DFT results

formula	space group	functional	result
InGa$_2$As$_3$	No. 9	r²SCAN	volume of the conventional unit cell 588.5 Å³; number of formula units Z 4
Zr$_2$TiPt$_2$NiGe$_3$	No. 44	r2SCAN+rVV10	unit-cell volume (18 atoms) 321.6 Å³
FePt$_2$Ni	No. 12	r²SCAN	unit cell volume (8 atoms) 108.2 Å³
Ag$_2$WS$_4$	No. 121	r2SCAN+rVV10	unit cell volume 335.3 Å³; number of formula units Z 2
CuZnPS4	I-4	r²SCAN	cell volume V 265.2 Å³; number of formula units Z 2; volume per atom 18.94 Å³
BaPd2Al	Pmmn	N12	cell volume (8 atoms) 185.0 Å³
C$_2$H$_6$F$_3$NOSi	No. 14	r2SCAN+rVV10	unit cell volume (56 atoms) 534.8 Å³
Ta$_3$WSeTe$_7$	No. 160	rev-vdW-DF2	unit cell volume (hexagonal axes, 36 atoms) 929.2 Å³
zinc-blende AlP	F-43m	r²SCAN	unit cell volume (8 atoms) 163.9 Å³
ordered Hf$_{0.5}$Zr$_{0.5}$Cl$_4$	No. 3	DFT-LDA	cell volume 246.8 Å³; number of atoms in the cell 10
Sb2TeSe2	R3m	r2SCAN+rVV10	unit cell volume (hexagonal axes) 435.5 Å³; number of atoms in the cell 15
beta-SrSi$_2$	No. 141	PET-OMat-S (machine-learned potential)	unit-cell volume 276.4 Å³; number of formula units Z 4